Simulation summary

orthorhombic Al3Ni4La2 [Cmce, orthorhombic] | DFT (r2SCAN) | E above hull: 92 meV/atom | E_coh: 4.60 eV per atom | density of states at the Fermi level: 0.73 per eV per atom | Sommerfeld constant without mass enhancement: 15.57 mJ/(mol K²) | calculated density: 6.48 g cm⁻³
monoclinic AlIn2MnSe6 [C2/c, monoclinic] | r2SCAN+rVV10 | E above hull: 83 meV/atom | E_coh: 3.58 eV per atom | density of states at the Fermi level: 0.09 per eV per atom | Sommerfeld constant without mass enhancement: 2.0 mJ/(mol K²) | calculated density: 5.36 g cm⁻³